DFT results

We ran r2SCAN meta-GGA on CrNi6Au (space group P4/mmm) and found that its energy above hull is 108 meV/atom, its cohesive energy is 4.28 eV/atom, its states at Fermi level is 0.92 per eV per atom, its unenhanced Sommerfeld coefficient is 17.28 mJ/(mol K²), its density is 10.72 g/cm³ and its formation energy with spin-orbit coupling is 0.061 eV/atom.

We ran r2SCAN meta-GGA on MnZr2TiS6 (space group R3, No. 146) and found that its energy above hull is 77 meV/atom, its cohesive energy is 5.27 eV/atom, its states at Fermi level is 0.19 per eV per atom, its unenhanced Sommerfeld coefficient is 4.5 mJ/(mol K²) and its density is 3.91 g/cm³.

When Sr2Rh4ZnSb3 (space group P-4m2, No. 115) is calculated with r2SCAN meta-GGA, the energy above hull is 2 meV/atom, the cohesive energy is 4.19 eV/atom, the states at Fermi level is 0.66 per eV per atom, the unenhanced Sommerfeld coefficient is 15.5 mJ/(mol K²), the density is 7.99 g/cm³ and the formation energy with spin-orbit coupling is -0.743 eV/atom.

When IrPt2Ge4 (space group C2/m, No. 12) is calculated with r2SCAN meta-GGA, the energy above hull is 38 meV/atom, the cohesive energy is 5.23 eV/atom, the states at Fermi level is 0.23 per eV per atom, the unenhanced Sommerfeld coefficient is 3.78 mJ/(mol K²), the density is 12.2 g/cm³ and the formation energy with spin-orbit coupling is -0.346 eV/atom.

When Pd13Sn2 (space group P-1, No. 2) is calculated with r2SCAN meta-GGA, the energy above hull is 0.0 meV/atom, the cohesive energy is 4.28 eV/atom, the states at Fermi level is 0.76 per eV per atom, the unenhanced Sommerfeld coefficient is 26.9 mJ/(mol K²), the density is 11.61 g/cm³ and the formation energy with spin-orbit coupling is -0.289 eV/atom.

When Ca3Cu7Ag2 (space group R-3m, No. 166) is calculated with r2SCAN meta-GGA, the energy above hull is 67 meV/atom, the cohesive energy is 3.37 eV/atom, the states at Fermi level is 0.34 per eV per atom, the unenhanced Sommerfeld coefficient is 9.6 mJ/(mol K²) and the density is 6.38 g/cm³.

When PtVS2 (space group R-3m) is calculated with r2SCAN meta-GGA, the energy above hull is 195 meV/atom, the cohesive energy is 4.82 eV/atom, the states at Fermi level is 0.33 per eV per atom, the unenhanced Sommerfeld coefficient is 3.12 mJ/(mol K²), the density is 8.21 g/cm³ and the formation energy with spin-orbit coupling is -0.744 eV/atom.

We ran r2SCAN meta-GGA on NbCoRuRh (space group Pmmm, No. 47) and found that its energy above hull is 55 meV/atom, its cohesive energy is 5.99 eV/atom, its states at Fermi level is 0.72 per eV per atom, its unenhanced Sommerfeld coefficient is 6.76 mJ/(mol K²) and its density is 10.65 g/cm³.

When LiFeVSe3 (space group P21/m) is calculated with r2SCAN meta-GGA, the energy above hull is 48 meV/atom, the cohesive energy is 3.95 eV/atom, the states at Fermi level is 0.12 per eV per atom, the unenhanced Sommerfeld coefficient is 1.68 mJ/(mol K²) and the density is 5.03 g/cm³.

When La4GeBiN (space group Cmcm) is calculated with r2SCAN+rVV10, the energy above hull is 81 meV/atom, the cohesive energy is 5.16 eV/atom, the states at Fermi level is 0.51 per eV per atom, the unenhanced Sommerfeld coefficient is 8.47 mJ/(mol K²), the density is 6.96 g/cm³ and the formation energy with spin-orbit coupling is -1.108 eV/atom.

We ran r2SCAN meta-GGA on Mg8Rh2Ir (space group C2/m, No. 12) and found that its energy above hull is 30 meV/atom, its cohesive energy is 3.22 eV/atom, its states at Fermi level is 0.31 per eV per atom, its unenhanced Sommerfeld coefficient is 8.0 mJ/(mol K²), its density is 5.22 g/cm³ and its formation energy with spin-orbit coupling is -0.333 eV/atom.

We ran r2SCAN meta-GGA on Cu3CoSe4 (space group P-43m) and found that its energy above hull is 59 meV/atom, its cohesive energy is 3.52 eV/atom, its states at Fermi level is 0.38 per eV per atom, its unenhanced Sommerfeld coefficient is 7.20 mJ/(mol K²) and its density is 5.72 g/cm³.

We ran r2SCAN meta-GGA on LaYPdCu (space group Amm2, No. 38) and found that its energy above hull is 20 meV/atom, its cohesive energy is 4.54 eV/atom, its states at Fermi level is 0.82 per eV per atom, its unenhanced Sommerfeld coefficient is 7.76 mJ/(mol K²) and its density is 6.96 g/cm³.

When LaNiGeN (space group P4/nmm, No. 129) is calculated with r2SCAN meta-GGA, the energy above hull is 0.0 meV/atom, the cohesive energy is 5.29 eV/atom, the states at Fermi level is 0.34 per eV per atom, the unenhanced Sommerfeld coefficient is 3.16 mJ/(mol K²) and the density is 7.36 g/cm³.

We ran r2SCAN+rVV10 on La3Pt3Sb4 (space group I-43d) and found that its energy above hull is 34 meV/atom, its cohesive energy is 5.41 eV/atom, its states at Fermi level is 0.79 per eV per atom, its unenhanced Sommerfeld coefficient is 18.6 mJ/(mol K²), its density is 9.88 g/cm³ and its formation energy with spin-orbit coupling is -1.180 eV/atom.

We ran r2SCAN meta-GGA on Hf4Co (space group I4/m, No. 87) and found that its energy above hull is 71 meV/atom, its cohesive energy is 6.13 eV/atom, its states at Fermi level is 0.98 per eV per atom, its unenhanced Sommerfeld coefficient is 11.60 mJ/(mol K²), its density is 12.98 g/cm³ and its formation energy with spin-orbit coupling is -0.099 eV/atom.

We ran r2SCAN meta-GGA on MgHfZnSn (space group Pmmm) and found that its energy above hull is 113 meV/atom, its cohesive energy is 3.40 eV/atom, its states at Fermi level is 0.35 per eV per atom, its unenhanced Sommerfeld coefficient is 3.32 mJ/(mol K²), its density is 8.36 g/cm³ and its formation energy with spin-orbit coupling is -0.203 eV/atom.

We ran r2SCAN+rVV10 on YBi3 (space group Pmm2, No. 25) and found that its energy above hull is 83 meV/atom, its cohesive energy is 3.48 eV/atom, its states at Fermi level is 0.08 per eV per atom, its unenhanced Sommerfeld coefficient is 0.76 mJ/(mol K²), its density is 9.06 g/cm³ and its formation energy with spin-orbit coupling is -0.461 eV/atom.

We ran r2SCAN meta-GGA on Ba3Al2Ge2 (space group C2/m, No. 12) and found that its energy above hull is 96 meV/atom, its cohesive energy is 3.50 eV/atom, its states at Fermi level is 0.48 per eV per atom, its unenhanced Sommerfeld coefficient is 7.84 mJ/(mol K²) and its density is 4.49 g/cm³.

We ran r2SCAN meta-GGA on Cs3Pa4O12 (space group Im-3m, No. 229) and found that its energy above hull is 91 meV/atom, its cohesive energy is 6.47 eV/atom, its states at Fermi level is 0.30 per eV per atom, its unenhanced Sommerfeld coefficient is 13.3 mJ/(mol K²), its density is 7.45 g/cm³ and its formation energy with spin-orbit coupling is -3.267 eV/atom.

Experiment gives Mo3Al8 (C2/m) a density of 5.049 g/cm³ (monoclinic, phase stable above 1403 K, X-ray). When Mo3Al8 (space group C2/m, No. 12) is calculated with r2SCAN meta-GGA, the energy above hull is 0.0 meV/atom, the cohesive energy is 4.52 eV/atom, the states at Fermi level is 0.04 per eV per atom, the unenhanced Sommerfeld coefficient is 1.0 mJ/(mol K²) and the density is 5.10 g/cm³.

When V3Ru2 (space group P4/mmm, No. 123) is calculated with r2SCAN meta-GGA, the energy above hull is 39 meV/atom, the cohesive energy is 5.64 eV/atom, the states at Fermi level is 0.83 per eV per atom, the unenhanced Sommerfeld coefficient is 9.75 mJ/(mol K²) and the density is 8.86 g/cm³.

When LaIrIn3 (space group Pnma) is calculated with r2SCAN meta-GGA, the energy above hull is 37 meV/atom, the cohesive energy is 4.24 eV/atom, the states at Fermi level is 0.38 per eV per atom, the unenhanced Sommerfeld coefficient is 4.45 mJ/(mol K²), the density is 9.29 g/cm³ and the formation energy with spin-orbit coupling is -0.587 eV/atom.

When MgCu3Zn2 (space group P63/mmc, No. 194) is calculated with r2SCAN meta-GGA, the energy above hull is 53 meV/atom, the cohesive energy is 2.82 eV/atom, the states at Fermi level is 0.22 per eV per atom, the unenhanced Sommerfeld coefficient is 3.12 mJ/(mol K²) and the density is 7.04 g/cm³.

When UV2Se6 (space group C2/m, No. 12) is calculated with r2SCAN+rVV10, the energy above hull is 88 meV/atom, the cohesive energy is 4.58 eV/atom, the states at Fermi level is 0.56 per eV per atom, the unenhanced Sommerfeld coefficient is 11.88 mJ/(mol K²), the density is 6.14 g/cm³ and the formation energy with spin-orbit coupling is -1.034 eV/atom.

When Sr2Pt4In3Ga (space group P-4m2) is calculated with r2SCAN meta-GGA, the energy above hull is 60 meV/atom, the cohesive energy is 4.43 eV/atom, the states at Fermi level is 0.44 per eV per atom, the unenhanced Sommerfeld coefficient is 10.4 mJ/(mol K²), the density is 10.02 g/cm³ and the formation energy with spin-orbit coupling is -0.762 eV/atom.

We ran r2SCAN meta-GGA on SrIr2Al2 (space group I4/mmm, No. 139) and found that its energy above hull is 82 meV/atom, its cohesive energy is 5.39 eV/atom, its states at Fermi level is 0.43 per eV per atom, its unenhanced Sommerfeld coefficient is 5.10 mJ/(mol K²), its density is 9.18 g/cm³ and its formation energy with spin-orbit coupling is -0.727 eV/atom.

When Y2Rh3Zn (space group R-3m, No. 166) is calculated with r2SCAN meta-GGA, the energy above hull is 0.0 meV/atom, the cohesive energy is 5.11 eV/atom, the states at Fermi level is 0.60 per eV per atom, the unenhanced Sommerfeld coefficient is 8.52 mJ/(mol K²) and the density is 8.68 g/cm³.

We ran r2SCAN meta-GGA on Sr3Pd5Al6 (space group Pmmn, No. 59) and found that its energy above hull is 64 meV/atom, its cohesive energy is 4.08 eV/atom, its states at Fermi level is 0.48 per eV per atom, its unenhanced Sommerfeld coefficient is 16.0 mJ/(mol K²) and its density is 5.45 g/cm³.

We ran r2SCAN meta-GGA on A15 V3Ir (space group Pm-3n) and found that its energy above hull is 0.0 meV/atom, its cohesive energy is 5.85 eV/atom, its states at Fermi level is 0.45 per eV per atom, its unenhanced Sommerfeld coefficient is 4.20 mJ/(mol K²), its density is 10.65 g/cm³ and its formation energy with spin-orbit coupling is -0.572 eV/atom.

We ran r2SCAN meta-GGA on Sr2TaO4 (space group I4/mmm, No. 139) and found that its energy above hull is 88 meV/atom, its cohesive energy is 6.34 eV/atom, its states at Fermi level is 0.26 per eV per atom, its unenhanced Sommerfeld coefficient is 4.27 mJ/(mol K²), its density is 6.85 g/cm³ and its formation energy with spin-orbit coupling is -3.063 eV/atom.

When ScZr2Ag6 (space group R-3m) is calculated with r2SCAN meta-GGA, the energy above hull is 84 meV/atom, the cohesive energy is 3.70 eV/atom, the states at Fermi level is 0.79 per eV per atom, the unenhanced Sommerfeld coefficient is 16.83 mJ/(mol K²) and the density is 8.59 g/cm³.